Simulation summary

Formula	Space group	System	experiment	Method	Remark	Result
LiBiCr2O8	#143	ISPIN = 1	-	r²SCAN+rVV10	-	mass per unit volume 3.03 g cm⁻³; crystal binding energy relative to isolated atoms 4.61 eV/atom
As2Se3	#166	-	As2Se3 (amorphous): optical gap 1.77 eV	HSE06	-	computed band-gap energy 0.63 eV
Tl2CuTaSe4	#70	-	-	PBE	-	lightest principal electron mass 0.70 mₑ; maximum directional electron effective mass 1.65 mₑ; electron DOS mass 1.32 mₑ; energy separation to the next conduction band at the CBM 0.04 eV; minimum energy separation to the next conduction band for states near the CBM 0.00 eV; hole effective mass in the lightest direction 0.86 mₑ
Ruddlesden-Popper Sr2HfO4	-	-	-	DD-RSH-CAM with spin-orbit coupling	-	computed band-gap energy 6.71 eV
ZrRuNiSi2	#119	-	-	PET-OMAD-S (machine-learned potential)	-	elastic stiffness c44 91.72 GPa; Poisson's ratio (Hill) 0.295; speed of sound (longitudinal, polycrystalline) 6.436 km s⁻¹; v_t (polycrystal) 3.471 km s⁻¹; Debye temperature Θ_D from the average sound velocity 475.3 K
TlNbOF4	#14	-	-	HSE06	-	computed band-gap energy 4.97 eV
FeBrF2	#129	-	-	r²SCAN+U	-	maximum on-site magnetic moment 3.89 μB; spontaneous magnetization 0.00 T; FM stabilisation energy against the most favourable competing order -112 meV per magnetic atom
SrCd2As2	#164	-	-	PET-OMAD-S (machine-learned potential)	-	volume per atom 25.0 Å3/atom
CdZn2S2Te	#156	-	-	Stillinger-Weber (force field)	-	elastic stiffness c44 31.26 GPa; Poisson's ratio (Hill) 0.301; speed of sound (longitudinal, polycrystalline) 5.208 km s⁻¹; v_t (polycrystal) 2.776 km s⁻¹; Debye temperature Θ_D from the average sound velocity 318.2 K
CuPdF6	R-3	-	-	r2SCAN	-	magnetization M 0.00 μB per atom
Nb2CN	#123	-	-	r2SCAN	-	volume per atom 11.0 Å3/atom
BaZnIn3	I4mm	-	-	anisotropic Eliashberg theory in r²SCAN	-	superconducting transition temperature from anisotropic Eliashberg theory with the r2SCAN functional 0.3 K
γ-GaSe	#160	+0.75% isotropic strain within the (0001) plane	-	rVV10	-	ΔE vs. the undeformed cell 0.883 meV atom⁻¹; direction-averaged in-plane stress σ_ip (positive for tension) 0.725 GPa
ordered AlP0.5As0.5	#156	in the Ga2PAs lattice	-	PBE0@PBE	-	computed band-gap energy 3.04 eV
TiMoSi2	#25	zinc-for-silicon substitution (next to 2 Mo, 6 Si and 4 Ti), 1 out of 16	-	revTPSS	-	density of states within about 0.4 eV of the Fermi energy 0.474 states/eV per atom
Tl2Cd2ICl5	#44	-	-	HSE06	-	computed band-gap energy 2.69 eV
Ni2O2(OH)	C2/m	-	-	r²SCAN+U	-	magnetization M 0.17 μB per atom
UTa3C2N2	P-6m2	-	-	r2SCAN	-	mass per unit volume 14.74 g cm⁻³; crystal binding energy relative to isolated atoms 7.82 eV/atom; D(E_F) 0.152 per eV per atom
TiTaIr2	P4/mmm	-	-	PET-OMat-S (machine-learned potential)	-	min. optical phonon freq. at Γ (imag. as negative) 79.83 cm-1
YMgGe	#194	-	-	PBE	-	volume per atom 21.8 Å3/atom
Al2GeI2	-	two-dimensional (2D) nanosheet, parallel bilayer, I-on-Ge stacking	-	LDA (VWN)	-	density of states within about 0.2 eV of the Fermi energy 0.219 states/eV per atom
B2NAs	#115	+2% isotropic strain within the (100) plane	-	PBEsol	-	bulk modulus K 180 GPa
MnSnO4	#14	-	-	r²SCAN+U	-	magnetization M 0.00 μB per atom
HfTaNbN3	I4mm	-	-	r²SCAN+SOC	doubtful: it includes the strain energy of another functional's geometry	formation energy per atom -1.35 eV/atom